tetragonal Al₂BaTe₄ (P4/nbm, tetragonal) was studied in r²SCAN+rVV10, where its net magnetic moment equals 0.00 μB/formula unit.